Simulation summary

WNi3Mg2 [P4/mmm] by LDA => unit cell volume 77.36 Å³, number of atoms in the cell 6